| formula | symmetry | case | method | remark | result |
|---|---|---|---|---|---|
| hexagonal AlCo4La | P-6m2 | Ge substitutional on Al (Ge_Al), sublattice concentration 1/6 | PBEsol+DMFT | - | largest local d moment surviving at long times in the paramagnet 0.902 Bohr magnetons; instantaneous d-shell moment (maximum over sites) 1.645 Bohr magnetons |
| Rh2GaSn | P4/mmm | - | r2SCAN | metallic, and in good metals electrons carry most of the heat | K/G 3.68; longitudinal wave velocity 4.82 km/s; transverse elastic wave velocity v_t 2.15 km/s; average acoustic velocity 2.43 km/s; Debye temperature 292 K; minimum lattice contribution to the thermal conductivity 0.83 W m⁻¹ K⁻¹ |
| orthorhombic VCaKO4 | Cmcm | - | r2SCAN | - | rms vibrational amplitude of K in the a direction at 298 K 0.129 angstrom; root mean square displacement (RMSD) of K along the crystallographic b axis at 298 K 0.092 angstrom; rms displacement of K along c at 298 K 0.126 angstrom; rms vibrational amplitude of Ca in the a direction at 298 K 0.101 angstrom; root mean square displacement (RMSD) of Ca along the crystallographic b axis at 298 K 0.087 angstrom; rms displacement of Ca along c at 298 K 0.090 angstrom |
| tetragonal CuLiO | I4/mmm | Mg substitutional on Cu (Mg_Cu) | r2SCAN with HSE06 band edges | - | photoluminescence linewidth at 300 K for recombination of a valence-band hole with the defect in charge state 0 0.29 eV |
| monoclinic PuMnNa2S4 | P2/m | - | r2SCAN shifted to the HSE06 gap | - | computed energy difference ΔE (absorption onset minus band gap) 0.14 eV; direct absorption onset at α = 10 μm⁻¹ 1.54 eV; 589 nm absorption coefficient due to k-conserving transitions 1.3 per μm; limiting efficiency of a 0.5-micrometre-thick solar cell based on the direct absorption spectrum 28.0 % |
| monoclinic ZrCu2Te3 | C2/m | Zr vacancy defect (v_Zr) | r2SCAN+rVV10 with HSE06 band edges | - | (0/-) level relative to the valence band maximum 0.04 eV; (0/-) level's depth below the conduction band minimum 0.26 eV; (-/2-) level relative to the valence band maximum 0.08 eV; (-/2-) level's depth below the conduction band minimum 0.22 eV |
| ThTe2 | P-3m1 | - | r2SCAN+rVV10 | - | net spin moment 0.00 Bohr magnetons per atom |
| rhombohedral Zn4KP3 | R-3m | - | r2SCAN | - | modulus of elasticity in shear 36.0 GPa; elastic modulus (E) 89.1 GPa; Poisson's ratio 0.24; crystallographic density D_x 4.10 g/cc; K 54.1 GPa; elastic anisotropy (universal index) 0.64 |